DFT results

- Ba5Cl2O9Ru2 (P63/mmc): r²SCAN+SOC magnetic anisotropy constant 0.36 MJ/m³, magnetic anisotropy energy 0.41 meV per magnetic atom
- bulk Janus 3R-MoSSe, nitrogen at the sulfur position: r²SCAN+rVV10 with HSE06 band edges unpaired electrons (charge 0) 1, unpaired electrons (charge -1) 0.00
- CMn2 (P-31m): r2SCAN interband ε2 (0.5 eV) 66, interband ε2 (0.75 eV) 35, interband ε2 (1 eV) 27, interband ε2 (1.25 eV) 23, interband ε2 (1.5 eV) 22, interband ε2 (2 eV) 18
- C3H3InO6 (P63), tin at the indium position, in equilibrium with the competing phases the host would decompose into: r²SCAN+rVV10 with HSE06 band edges formation energy with Fermi level in mid gap 1.36 eV
- Cd4MgTe5 (I-4m2), lithium at the magnesium position: r²SCAN+rVV10 with HSE06 band edges transition level above valence band (0/-1) 0.07 eV, transition level below conduction band (0/-1) 1.79 eV
- BaK2MnO8V2 (P-3m1): r²SCAN+U bulk modulus 73 GPa
- Ga3Mg12Zn (P4/mmm): r2SCAN mean Bader basin volume (Mg) 10.0 Å³, mean Bader basin volume (Zn) 40.6 Å³, mean Bader basin volume (Ga) 50.8 Å³
- Ge2K2O6Zn (C2221): r2SCAN strongest Raman line 813 cm-1, strongest Raman line percent of area 29, strongest Raman line efficiency 71 ×10⁻⁹ per cm per sr, total Raman efficiency 250 ×10⁻⁹ per cm per sr, mean electronic permittivity 2.81
- Al6CrFeHf3Zr (Pm): PBEsol+DMFT at 600 K with a fixed double counting, paramagnetic paramagnet's gap by DMFT 0.0 eV, instantaneous local moment by DMFT 3.13 μB, lasting local moment by DMFT 2.60 μB
- CeNpO8Y2 (Pmmm): r²SCAN+U energy above hull 17 meV/atom, density 7.44 g/cm³
- Ni4ScZn8 (I4/mmm): r2SCAN states at the Fermi level 0.50 per eV per atom
- Ti2Cu3 (I4/mmm), -0.5% biaxial strain in the (001) plane: HSE06 density of states within about 0.2 eV of the Fermi level 0.382 states/eV per atom, spin polarisation near the Fermi level -18.45 %
- HgHoSc (Pnma): PBEsol spin polarisation of the current, negative for the minority spin 0.00 %
- CdMgTe5Zn3(010) slab (Cm), 8.8 Å thick layer: WC surface ionization energy 5.41 eV
- In2Te3 (Imm2): r²SCAN+D3 calculated band gap 0.59 eV; vs observed: In2Te3 (F-43m): band gap 1.0 eV (298 K)
- MgB7 (Imma): r²SCAN+SOC undoped conductivity over relaxation time (900 K) 0.00052 ×10¹⁸ per Ω m s